First-principles data

GaInSeTe (No. 69) by DFT-PBE -> unit cell volume 936.3 Å³, number of atoms in the cell 32, volume per atom 29.26 Å³